DFT results

Within r2SCAN and r2SCAN+rVV10, VO2F (space group Pnma) is found to have a highest polar longitudinal frequency of 1115 cm-1.
Within r2SCAN+rVV10, BiK₃S₃ (space group P2₁3) is found to have a bulk modulus of 19 GPa.
Within HSE06 with spin–orbit coupling, electrons in Cu₂GeS₂Te₂Zn (space group C2) is found to have a Seebeck coefficient at 900 K (doping 1e+18 per cm³) of -534 μV/K, a Seebeck coefficient at 900 K (doping 1e+19 per cm³) of -366 μV/K, a Seebeck coefficient at 900 K (doping 1e+20 per cm³) of -186 μV/K and a Seebeck coefficient at 900 K (doping 1e+21 per cm³) of -70 μV/K.
CuSrTbTe₃ (space group Cmcm) was studied in HSE (remark: 4f levels left out), where its computed band gap equals 1.16 eV.
Within HSE, Rb3AgMn2Br9 (space group P-3m1) is found to have a computed gap of one spin of 4.62 eV.
The (001) surface of Ti6C5 (space group C2/m) (ending in half a plane of C over 3 Ti) was studied in r²SCAN, where its outer atoms move out from slab middle (C) equals -0.24 Å.
Within GGA-PBEsol, Al₄Ir₅Mo (space group P4/mmm) is found to have a formation energy of -0.79 eV/atom.
The Ga_Sn–Zn_Sn complex in rutile stannic oxide (space group P4₂/mnm) was studied in HSE (remark: the host may rearrange around Ga_Sn–Zn_Sn(0)), where its binding energy (positive if they attract) (between neutral defects) equals 1.39 eV.
C₁₀H₁₀Cl₂N₂Si (space group P1̄) was studied in r2SCAN+rVV10, where its distance to the next valence band equals 0.05 eV.
Within r²SCAN, arsenopyrite-type RuSbTe is found to have an isochoric specific heat at 298 K of 0.202 J/(g K).
Within r2SCAN+rVV10, C₄H₆O₃ (space group P2₁/c) is found to have a hole mass (along a) of 2.0 m_e and a hole mass (along b) of 16 m_e.
Bi3TiO7 (space group C2221) was studied in r²SCAN (remark: the magnetic order is undecided), where its largest atomic moment equals 0.08 μB, its magnetisation equals 0.03 T, its size of the spin polarisation at Fermi level equals 0.00 % and its lead of parallel spins over the best other order equals 0.0 meV per magnetic atom.
Within HSE, Nb₃VW₂ (space group P4/mmm) is found to have a formation energy of 0.01 eV/atom.
Neutral Va_Ca in calcium indate (space group Cmcm) (28-atom cell, from the pure elements) was studied in HSE (remark: doubtful: it includes the strain energy of another functional's geometry), where its formation energy equals 10.08 eV.
the Pnma Li₃PO₄(100)/4H SiC(101̄0) interface was studied in r2SCAN+rVV10, where its work of separation equals 1.13 J/m², its shortest distance across equals 1.81 Å and its interface dipole equals -1.92 eV.
K4LiCu3F12 (space group Im-3m) was studied in HSE, where its computed band gap equals 1.14 eV.